Computed values

calcium lanthanum oxide (CaLaO2) [Fd-3m]
functional: r2SCAN, from the optical spectrum
plasma energy of the free electrons: 3.66 eV

indium telluride (In3Te) [P4/mmm]
functional: r2SCAN+rVV10
absorption of a small sphere in water (400 to 700 nm): 9.5 μm²/μm³
absorption of a small sphere in water (700 to 1350 nm): 2.7 μm²/μm³

La2Rh [Cmcm]
functional: r²SCAN
width of hyperbolic range: 0.00 eV
mean interband ε2 from 800 to 2500 nm: 44

intermetallic Y3NiPt2Sn3 [P-62m]
functional: r²SCAN
permittivity at 633 nm (ε1): 0.36
permittivity at 633 nm (ε2): 22

RhTe2 on GaN (000-1)
functional: r²SCAN
interface energy: 1.74 J/m²

alluaudite-type NaCdIn2(PO4)3
functional: r²SCAN
field gradient Vzz (Na): 1.71 ×10²¹ V/m²
field gradient's asymmetry (Na): 0.31
quadrupole coupling size (Na): 4.30 MHz
highest NQR line (Na): 2.18 MHz
field gradient Vzz (Cd): -5.68 ×10²¹ V/m²
field gradient's asymmetry (Cd): 0.75

GdVO4 [I41/amd]
functional: PBE0
lowest optical phonon at the zone centre (negative if imaginary): 101.2 cm⁻¹

Te (10-10) (P3_121)/Al4C3 (0001) (R-3m) heterojunction
functional: r2SCAN+rVV10 with HSE06 band edges
valence offset (film less substrate): 0.17 eV
conduction offset (film less substrate): -1.57 eV

ScAlGa [I4/mmm]
functional: PBEsol
density of states within about 0.2 eV of the Fermi level: 0.507 states/eV per atom
shear modulus (Hill average): 47.74 GPa
Young's modulus (Hill average): 121.2 GPa
elastic constant C11: 141.3 GPa
elastic constant C12: 81.46 GPa
elastic constant C13: 36.09 GPa

YScO3 (110) (Pnma) on Sb2TeSe2 (0001) (R3m)
functional: r2SCAN+rVV10
work of separation: 0.35 J/m²
shortest distance across: 3.11 Å

Zr3VCo2 [Fmm2]
functional: PBEsol
density of states within about 0.4 eV of the Fermi level: 1.303 states/eV per atom

intermetallic FeIr3 [Pm-3m], -1.6% uniaxial strain along [001]
functional: PBEsol+SOC
density of states within about 0.4 eV of the Fermi level: 1.094 states/eV per atom
largest spin moment on one atom: 2.219 μB
largest orbital moment on one atom, in size: 0.097 μB

Sc2MoO6 [P321]
functional: PBE0
net moment: 0.0 μB/atom

intermetallic Sc2CrNi9 [P4/mmm]
functional: r²SCAN
net moment: 0.1 μB/atom

niobium manganese silicide (Nb2MnSi3) [P6_3/mmc]
functional: r²SCAN
magnetisation: 0.16 T
spin polarisation at Fermi level: -15 %

intermetallic Ni2RuAl3 [P4/mmm]
functional: r²SCAN
unscreened plasma energy of free electrons: 5.25 eV
least unscreened plasma energy over polarisations: 3.74 eV
lowest plasmon: 20.61 eV
plasmonic quality −ε1/ε2 at 633 nm: 0.13
sunlight absorbed by an opaque piece: 42 %
daylight through a 10 nm film: 34 %